DFT results

We ran r2SCAN meta-GGA on NaLiCuOF2 (No. 38) (remark: the magnetic order is undecided) and found that its maximum on-site magnetic moment is 0.63 μ_B, its saturation magnetization is 0.01 T, its Fermi-level spin polarization magnitude is 1 % and its energy advantage of parallel spin alignment over the best alternative arrangement is -26 meV per magnetic atom.
We ran DFT-LDA on LaWO4 (Cmmm) and found that its N(E) within ~0.2 eV of E_F is 0.372 states/eV per atom.
We ran r2SCAN meta-GGA on CaLaNi4In2 (No. 25) and found that its second-order elastic constant C11 is 136 GPa, its second-order elastic constant C12 is 60.6 GPa, its second-order elastic constant C13 is 59.0 GPa, its second-order elastic constant C22 is 138 GPa, its second-order elastic constant C23 is 30.4 GPa and its second-order elastic constant C33 is 124 GPa.
We ran r2SCAN meta-GGA on Ti6C2O2N (No. 12) and found that its bulk resistivity times mean free path along the axis where the product is largest is 23.5 ×10⁻¹⁶ Ω m².
When a neutral vacancy on the platinum sublattice (site 2 of 6) in Pt3Ag2 (No. 1) (supercell of 30 atoms) is calculated with HSE06 hybrid DFT, the N(E) within ~0.4 eV of E_F is 0.547 states/eV per atom.
When Zr2Co3Al (P63/mmc) is calculated with r2SCAN meta-GGA, the interband contribution to ε_2 at 0.5 eV is 75, the interband contribution to ε_2 at 0.75 eV is 57, the interband contribution to ε_2 at 1 eV is 46, the interband contribution to ε_2 at 1.25 eV is 43, the interband contribution to ε_2 at 1.5 eV is 38 and the interband contribution to ε_2 at 2 eV is 27.
We ran DD-RSH-CAM on an aluminum-for-magnesium substitution in Rb2Mg5As4 (No. 63) (at (x, y, z) = (0.14, 0.37, 0.25), Wyckoff 8g) (remark: further charges may be stable) and found that its transition level ε(+/0) measured from the VBM is 2.36 eV and its transition level ε(+/0) measured down from the CBM is 0.05 eV.
When TbB3O6 (terbium metaborate) (No. 60) is calculated with HSE06 hybrid DFT (remark: 4f levels left out), the calculated minimum vertical gap between the valence and conduction bands is 7.28 eV.